Simulation summary

[r²SCAN] Sr5Ge2Si (I4/mcm, #140): energy above the convex hull = 35 meV atom⁻¹, atomisation energy per atom = 3.26 eV atom⁻¹, D(EF) = 0.27 per eV per atom, unenhanced Sommerfeld coefficient γ = 5.04 mJ/(mol K²), calculated density = 3.88 g/cm³